Q: What does PBEsol give for Li$_{2}$SbNbO$_{6}$ (space group #83)?
A: The conventional cell volume (10 atoms) is 112.1 Å³.

Q: What does revPBE+D3 give for SiO$_{2}$ (space group #46) (remark: doubtful: it relaxed to a cell whose proportions differ from the given one's by over 8%)?
A: The conventional cell volume (Z = 8) is 400.1 Å³ and the volume per atom is 16.67 Å³.

Task: estimate the PBE result for Cd$_{4}$SnSiO$_{8}$ (space group #216).
Answer: volume of the conventional unit cell 749.4 Å³ and number of formula units Z 4

Q: What does r2SCAN+D3(BJ) give for Mo3S2Se4 (space group Cm)?
A: The cell volume V (Z = 2) is 351.8 Å³.

Q: What does r2SCAN give for Cs2AgAuCl4F2 (space group Fmmm)?
A: The conventional cell volume is 1078 Å³, the number of atoms in the cell is 40 and the volume per atom is 26.96 Å³.

Task: estimate the r2SCAN+D3(BJ) result for NbWMoS$_{6}$ (space group #156).
Answer: volume of the unit cell 164.2 Å³ and number of formula units Z 1

Q: What does r2SCAN give for BaFeCrF7 (space group C2)?
A: The unit cell volume is 527.6 Å³ and the number of atoms in the cell is 40.

Q: What does r2SCAN give for Cr$_{3}$SnS$_{8}$ (space group #166)?
A: The cell volume (hexagonal axes, Z = 3) is 716.4 Å³.